Ca2LaZn3 (Cmmm) was studied in r2SCAN meta-GGA, where its first-neighbor distance r(La–Zn) equals 3.16 Å and its first-neighbor distance r(Ca–Zn) equals 3.18 Å.

Ce$_{6}$PuMg$_{2}$ (C2/m) was studied in r2SCAN meta-GGA, where its n(Ce 5d) per atom summed over filled states equals 2.5, its barycentre of the filled part of the Ce 5d band referenced to the Fermi energy equals -1.50 eV, its n(Ce 4f) per atom summed over filled states equals 1.1, its barycentre of the filled part of the Ce 4f band referenced to the Fermi energy equals -0.71 eV, its n(Pu 6d) per atom summed over filled states equals 2.1 and its barycentre of the filled part of the Pu 6d band referenced to the Fermi energy equals -2.17 eV.

Within r²SCAN+rVV10, Sr$_{3}$SeS$_{2}$ (Immm) is found to have a first-neighbor distance r(Sr–S) of 3.00 Å and a first-neighbor distance r(Sr–Se) of 3.05 Å.

Within r2SCAN meta-GGA, MnCu$_{4}$Al (Cmmm) is found to have a resistivity × MFP, worst axis of 12.8 ×10⁻¹⁶ Ω m² and a current spin polarization of 53 %.

Within r²SCAN + spin-orbit coupling, InGaO$_{2}$ (R$\bar{3}$m) (remark: The undoped crystal's own electrons and holes change the coefficient by 10 μV/K or more up to 10¹⁹ per cm³ at 300 K, up to 10²⁰ at 600 K and up to 10²⁰ at 900 K, and the second set's often at heavier doping and lower temperature too. Those values hang on the overlap, and on giving electrons and holes the same relaxation time. r2SCAN can close a real gap. HSE06 gives these bands a gap of 0.05 eV) is found to have a Seebeck coefficient S (undoped, DOS scattering, 300 K) of 99 μV K⁻¹, a Seebeck coefficient S (undoped, DOS scattering, 600 K) of 87 μV K⁻¹ and a Seebeck coefficient S (undoped, DOS scattering, 900 K) of 77 μV K⁻¹.

Within r²SCAN+U, NiSbO(PO$_{4}$)$_{2}$ (Pnma) is found to have a n(Ni 3d) per atom summed over filled states of 8.0, a VBM-referenced center of mass of the occupied Ni 3d partial DOS of -3.19 eV, a n(Sb 5s) per atom summed over filled states of 0.7, a VBM-referenced center of mass of the occupied Sb 5s partial DOS of -9.35 eV, a n(Sb 5p) per atom summed over filled states of 1.1 and a VBM-referenced center of mass of the occupied Sb 5p partial DOS of -6.07 eV.

Within r2SCAN meta-GGA, a-Co$_{0.52}$Cr$_{0.2}$B$_{0.28}$ (remark: a learned potential made the glass) is found to have a specific heat capacity in the harmonic approximation at 500 K of 0.526 J/g·K and a specific heat capacity in the harmonic approximation at 600 K of 0.537 J/g·K.

Na$_{5}$UO$_{5}$ (C2/m) was studied in r²SCAN+U, where its calculated band-gap energy equals 1.8 eV.

MnFe$_{5}$PtCo (Amm2) (external pressure of 7.5 GPa) was studied in DFT (PBEsol), where its magnetic moment per atom equals 2.2 μ_B/atom.

Within r2SCAN meta-GGA, Y3Pd5 (Cmcm) is found to have an average Bader volume of Y of 14.8 Å3 and an average Bader volume of Pd of 22.5 Å3.

Within r²SCAN+rVV10, RbPdPuS$_{3}$ (P2$_{1}$/m) is found to have a magnitude of m$_{s}$(Pd) with SOC of 0.12 μB, a magnitude of m$_{s}$(Pu) with SOC of 3.97 μB and a net μ$_{spin}$ (SOC) of 3.85 μB per formula unit.

Within r²SCAN+U, Ca$_{3}$Mo$_{2}$Si$_{3}$O$_{12}$ (Ia$\bar{3}$d) is found to have a rigidity modulus of 70.0 GPa, a tensile modulus of 181 GPa, a ν of 0.29, a mass density of 4.21 g/cm3, an incompressibility K of 146 GPa and a universal anisotropy factor A$_{U}$ of 0.27.

Within r2SCAN meta-GGA, Ir$_{2}$ZnAl (P4/mmm) is found to have a density of states at the Fermi level with spin-orbit coupling of 0.25 per eV per atom and a cohesive energy per atom with spin-orbit coupling (SOC) of 5.09 eV/atom.

CrSn(SO$_{4}$)$_{2}$ (C2/m) was studied in r²SCAN+U, where its band gap pressure coefficient equals -6.5 meV/GPa, its calculated bandgap volume deformation potential α$_{V}$ equals 0.34 eV, its calculated volume deformation potential of the minimum direct band gap equals 0.28 eV, its logarithmic volume derivative of the magnetic moment equals 0.04 and its incompressibility K equals 52.8 GPa.

Within r²SCAN+rVV10, C$_{8}$H$_{10}$F$_{2}$N$_{6}$O$_{3}$ (P$\bar{1}$) is found to have an energy separation between the two highest valence bands of 0.04 eV.

Within r²SCAN + spin-orbit coupling, CrRu$_{6}$Ga$_{5}$ (Cmmm) is found to have a magnetocrystalline anisotropy constant of 0.17 MJ/m³, a magnetic anisotropy energy (MAE) of 0.17 meV per magnetic atom and a spin part of the magnetisation of 0.07 T.

Zr$_{2}$Ni$_{2}$Sn (Cmmm) was studied in r2SCAN meta-GGA, where its lowest q = 0 optical phonon frequency ν$_{opt}$ (minus sign if imaginary) equals 93.04 cm^-1.

MnVCo$_{6}$Ga$_{4}$ (C2/m) was studied in GAM (remark: doubtful), where its DOS within ~0.4 eV of E$_{F}$ equals 0.746 states/eV per atom, its DOS spin polarization near E$_{F}$ equals -5.44 % and its max. atomic spin moment m$_{s}$ equals 3.450 μB.

Sr9Ni2Pd19 (R-3m) was studied in r2SCAN meta-GGA (remark: the magnetic order is undecided), where its largest atomic magnetic moment equals 0.81 μB, its net magnetization equals 0.04 T, its magnitude of the spin polarisation of the Fermi-level density of states equals 30 % and its energetic preference for ferromagnetism over the lowest-lying alternative ordering equals 1 meV per magnetic atom.

BaZnGe (P63/mmc) was studied in r2SCAN meta-GGA, where its bare Drude plasma energy equals 1.57 eV, its unscreened plasma energy (minimum over polarisation directions) equals 0.89 eV, its first (lowest) plasmon energy equals 10.62 eV, its quasi-static Q$_{LSPR}$ (−ε$_{1}$/ε$_{2}$) at 633 nm equals 0.04, its α$_{s}$ (opaque sample) equals 56 % and its daylight transmittance of a 10 nm film equals 42 %.

Within r2SCAN meta-GGA, Cs$_{2}$TlZrOF$_{5}$ (I4mm) is found to have a m$_{n}$* parallel to the (001) plane of 1.3 m0 and an electron effective mass along c of 1.4 m0.

CaAg$_{4}$Ga$_{2}$ (R$\bar{3}$m) was studied in r2SCAN meta-GGA, where its average Bader charge of Ca equals 1.41 e, its average Bader charge of Ag equals -0.29 e and its average Bader charge of Ga equals -0.12 e.

Within r²SCAN+rVV10, FeSc2RuTe6 (Pmn21) is found to have an E$_{f}$ of -0.7 eV/atom.

Within r2SCAN meta-GGA, V$_{5}$Cr$_{4}$Au (P4/mmm) is found to have a resistivity × MFP, worst axis of 17.2 ×10⁻¹⁶ Ω m² and a current spin polarization of 20 %.

Fe4Co5 (I4/mmm) was studied in MACE-MPA-0 (machine-learned potential), where its lowest q = 0 optical phonon frequency ν$_{opt}$ (minus sign if imaginary) equals 122.7 cm^-1.

Within r²SCAN+U, VO2 (Cc) is found to have an effective mass of holes in the b direction of 3.0 m0, a hole effective mass at 17° from the a axis of 4.5 m0 and a hole eff. mass (17° from ab-plane normal) of 17 m0.

Within r²SCAN shifted to the HSE06 gap, NaPu(SO4)2 (I-4) is found to have an ordinary refractive index at 589 nm of 1.72 and a n$_{c}$(589 nm) of 1.71.

Within r2SCAN meta-GGA, Tl$_{3}$Zn$_{2}$PdF$_{9}$ (P$\bar{3}$m1) is found to have an average Bader charge of Tl of 0.89 e, an average Bader charge of Zn of 1.52 e, an average Bader charge of Pd of 1.29 e and an average Bader charge of F of -0.78 e.

Within r2SCAN meta-GGA, IrVO$_{5}$ (C2/c) is found to have an electric field gradient (EFG) V$_{zz}$ at vanadium nuclei of -2.99 ×10²¹ V/m², a (V$_{xx}$ − V$_{yy}$)/V$_{zz}$ at the V site of 0.73, a magnitude of e²qQ/h at the V site of 3.76 MHz and a maximum vanadium nuclear quadrupole resonance (NQR) frequency of 0.760 MHz.

Within r2SCAN meta-GGA, VCoAs (Pnma) (remark: without LO-TO splitting) is found to have a highest Γ-point phonon frequency of 320 cm^-1.

ZrNb$_{2}$Co (P2$_{1}$/m) was studied in r2SCAN meta-GGA, where its n(Zr 4d) per atom summed over filled states equals 3.1, its barycentre of the filled part of the Zr 4d band referenced to the Fermi energy equals -1.92 eV, its n(Nb 4d) per atom summed over filled states equals 4.3, its barycentre of the filled part of the Nb 4d band referenced to the Fermi energy equals -2.15 eV, its n(Co 3d) per atom summed over filled states equals 7.8 and its barycentre of the filled part of the Co 3d band referenced to the Fermi energy equals -2.38 eV.

Mg4AgAl (I422) was studied in r2SCAN meta-GGA, where its electric field gradient (EFG) V$_{zz}$ at magnesium nuclei equals 0.99 ×10²¹ V/m², its (V$_{xx}$ − V$_{yy}$)/V$_{zz}$ at the Mg site equals 0.58, its magnitude of e²qQ/h at the Mg site equals 4.75 MHz, its maximum magnesium nuclear quadrupole resonance (NQR) frequency equals 1.35 MHz, its electric field gradient (EFG) V$_{zz}$ at silver nuclei equals -3.40 ×10²¹ V/m² and its (V$_{xx}$ − V$_{yy}$)/V$_{zz}$ at the Ag site equals 0.00.